We ran PBEsol+DMFT on Ba4Co2AuZn (P-6m2, hexagonal) and found that its electronic heat capacity coefficient γ is 43.448 mJ/(mol K²).
When NiSn with 5 of 10 Ni atoms replaced by Zn and 4 of 10 Sn atoms by In is calculated with r2SCAN, the volume change on forming from the elements is -4.30 %, the heat of formation is -0.153 eV/atom and the energy above competing phases is 0.016 eV/atom.
When MnRuAs4 (P2/m, monoclinic) is calculated with r2SCAN, the energy above hull is 44 meV/atom, the cohesive energy is 3.83 eV/atom, the states at Fermi level is 0.42 per eV per atom, the unenhanced Sommerfeld coefficient is 5.88 mJ/(mol K²) and the density is 7.33 g/cm³.
We ran r2SCAN on Pr2Te4O11 (C2/c, monoclinic) and found that its isochoric heat capacity (50 K) is 78 J/(mol K), its isochoric heat capacity (100 K) is 173 J/(mol K), its isochoric heat capacity (200 K) is 282 J/(mol K), its isochoric heat capacity (298 K) is 337 J/(mol K), its isochoric heat capacity (600 K) is 396 J/(mol K) and its isochoric heat capacity (1000 K) is 413 J/(mol K).
We ran r2SCAN on MnRh14Ir (P4/mmm, tetragonal) and found that its energy above hull is 6 meV/atom, its cohesive energy is 5.47 eV/atom, its states at Fermi level is 1.08 per eV per atom, its unenhanced Sommerfeld coefficient is 40.5 mJ/(mol K²), its density is 12.74 g/cm³ and its formation energy with spin-orbit coupling is -0.066 eV/atom.
We ran r2SCAN on BaAu2Ge2 (I4/mmm, tetragonal) and found that its energy above hull is 14 meV/atom, its cohesive energy is 3.85 eV/atom, its states at Fermi level is 0.35 per eV per atom, its unenhanced Sommerfeld coefficient is 4.15 mJ/(mol K²), its density is 9.83 g/cm³ and its formation energy with spin-orbit coupling is -0.524 eV/atom.
When BaIn5 (Cmmm, orthorhombic) is calculated with r2SCAN, the energy above hull is 149 meV/atom, the cohesive energy is 2.62 eV/atom, the states at Fermi level is 0.41 per eV per atom, the unenhanced Sommerfeld coefficient is 5.82 mJ/(mol K²) and the density is 6.69 g/cm³.
When Li2MgBr4 (Cmmm, orthorhombic) is calculated with r2SCAN, the vibrational entropy (50 K) is 35.0 J/(mol K), the vibrational entropy (100 K) is 100.8 J/(mol K), the vibrational entropy (200 K) is 198.8 J/(mol K), the vibrational entropy (298 K) is 263.2 J/(mol K), the vibrational entropy (600 K) is 382.2 J/(mol K) and the vibrational entropy (1000 K) is 470.4 J/(mol K).